- trigonal Mo₂C (No. 162), Co-for-Mo substitution, 1/18 substitution: BEEF-vdW density of states within about 0.4 eV of the Fermi level 0.673 states/eV per atom
- HfTaSi (Ima2): HSE06 density of states within about 0.4 eV of the Fermi level 0.412 states/eV per atom
- WN (P63mc), started as P63mc: LDA density of states within about 0.4 eV of the Fermi level 0.394 states/eV per atom
- Nb4AlSnC2 (P-6m2): AM05 density of states within about 0.4 eV of the Fermi level 0.462 states/eV per atom
- A15 W3Si (Pm-3n), Al substituting for Si, 1 in 8: HSE12s density of states within about 0.4 eV of the Fermi level 0.358 states/eV per atom
- orthorhombic Ba₂Zn₄Ga₃Ge (No. 21), neutral Ge-on-Ga antisite (5-fold site), calculated in a cell of 30 atoms: HSE03 density of states within about 0.4 eV of the Fermi level 0.365 states/eV per atom
- orthorhombic Nb₂WReS₈ (No. 25): r2SCAN density of states within about 0.4 eV of the Fermi level 0.450 states/eV per atom
- Y3LuGa3B (Cm): LAK density of states within about 0.4 eV of the Fermi level 0.611 states/eV per atom
- tetragonal WMoRhAl₅ (No. 123): HSE06 density of states within about 0.4 eV of the Fermi level 0.523 states/eV per atom
- hexagonal Mg₄NiPdAl₂ (No. 187), SL with (m, n) = (3, 3): r2SCAN (remark: doubtful: the k-mesh, or the interpolation on it, may be too coarse) density of states within about 0.4 eV of the Fermi level 0.318 states/eV per atom
- delta-MoN (P63mc): OFR2 density of states within about 0.4 eV of the Fermi level 0.396 states/eV per atom
- orthorhombic Au₃Cu₁₃ (No. 38), Ag-for-Au substitution (next to 2 Au and 10 Cu), 1/6 substitution: LDA density of states within about 0.4 eV of the Fermi level 0.291 states/eV per atom
- trigonal Sn₂Ta₂SSe₇ (No. 156), -0.8% biaxial strain parallel to (0001): LDA density of states within about 0.4 eV of the Fermi level 0.346 states/eV per atom
- Pd6CuGa5 (P2/m): r2SCAN density of states within about 0.4 eV of the Fermi level 0.376 states/eV per atom
- trigonal Zr₆IrSb₂ (No. 157), neutral Sb-on-Zr antisite (14-fold site), calculated in a cell of 27 atoms: r2SCAN+SOC density of states within about 0.4 eV of the Fermi level 0.673 states/eV per atom
- hexagonal Ni₂SnSb (No. 187), neutral Sn monovacancy, calculated in a cell of 32 atoms: optB86b-vdW density of states within about 0.4 eV of the Fermi level 0.536 states/eV per atom
- triclinic Pd₇Al₃ (No. 2), In-for-Al substitution (10-fold site), 1/9 substitution: HSE06 density of states within about 0.4 eV of the Fermi level 0.232 states/eV per atom
- Ta5VCr2 (I4/mmm): PBEsol density of states within about 0.4 eV of the Fermi level 1.256 states/eV per atom, shear modulus (Hill average) 44.88 GPa, Young's modulus (Hill average) 125.9 GPa, highest zone-centre vibration of the computed cell 258.3 cm⁻¹, energy of mixing from V3Cr and Ta3Cr in the P4/mmm structure 18.10 meV/atom, Poisson's ratio (Hill average) 0.403
- triclinic AgCu₂O₄ (No. 2), P1̄ configuration, 67% heteroatomic pairs: PBEsol density of states within about 0.4 eV of the Fermi level 0.458 states/eV per atom
- monoclinic ZrNi₂Si₃ (No. 12): HSE06 density of states within about 0.4 eV of the Fermi level 0.278 states/eV per atom
- orthorhombic Co₃Ni₅ (No. 65): PBEsol density of states within about 0.4 eV of the Fermi level 1.235 states/eV per atom, spin polarisation near the Fermi level -69.61 %, largest spin moment on one atom 1.713 μB
- Zr5Te4 (I4/m), N substituting for Te, 1 in 12: r2SCAN density of states within about 0.4 eV of the Fermi level 0.618 states/eV per atom
- trigonal Mo₂V₂STe₇ (No. 156): r2SCAN+D3(BJ) density of states within about 0.4 eV of the Fermi level 0.315 states/eV per atom, spin polarisation near the Fermi level 20.01 %, largest spin moment on one atom 1.200 μB
- tetragonal MgIrGe (No. 129), Mn-for-Ir substitution, 1/8 substitution: HSE06 density of states within about 0.4 eV of the Fermi level 0.296 states/eV per atom, spin polarisation near the Fermi level 0.79 %, net spin moment of the cell 3.378 μB, largest spin moment on one atom 3.915 μB